Q: What does r²SCANh give for barium tantalum niobium oxide (BaTaNbO₆) (P6₃, no. 173)?
A: The net magnetic moment is 0.00 μB/formula unit.

Q: What does r2SCAN give for radium cadmium rhenium oxide (Ra₂CdReO₆) (Fm3̄m, no. 225)?
A: The magnetic moment per formula unit is 1.0 μB.

Task: estimate the HSE06+D3 result for Sb4S3 (Pnma).
Answer: net moment per formula unit 0.00 μB

Q: What does r2SCAN give for double perovskite Sr₂CeIrO₆?
A: The total magnetic moment per formula unit is 1.0 μB.